r²SCAN with HSE06 band edges run on M-type LuTaO4, vanadium at the Ta position (remark: further charges may be stable) finished: (-/0) acceptor level above the valence band = 3.42 eV, (-/0) acceptor level below the conduction band = 2.30 eV, (2-/-) double acceptor level above the valence band = 4.12 eV, (2-/-) double acceptor level below the conduction band = 1.60 eV
HSE06 hybrid DFT run on W2Mo3S9Se, neutral vacancy on the S sublattice (site 8 of 9) in a sheet, cell size N_atoms = 30 finished: calculated largest energy gap near the Fermi level = 1.426 eV, calculated HOMO-LUMO energy gap ΔE_HL = 1.426 eV
r2SCAN meta-GGA run on SrGeV2O8 (space group C2/m) finished: principal EFG component V_zz at the Sr site = -9.55 ×10²¹ V/m², EFG asymmetry (Sr) = 0.44, absolute value of eQV_zz/h at the strontium nucleus = 70.4 MHz, highest-frequency Sr NQR line = 11.5 MHz, principal EFG component V_zz at the Ge site = -0.84 ×10²¹ V/m², EFG asymmetry (Ge) = 0.00
HSE12 run on WFe3Si2 (space group P4/mmm), ε_[100] = +1.5%, uniaxial finished: minimum optical phonon frequency ω_min at the Γ point (imaginary modes negative) = 103.3 cm^-1